Simulation summary

Compound & Symmetry & Method & γ [mJ/(mol K²)] \\
\hline
Cr3Si-type PtTi3 & - & PBEsol+DMFT & 15.708 \\
intermetallic HfCoIn5 & #123 & PBEsol+DMFT & 9.541 \\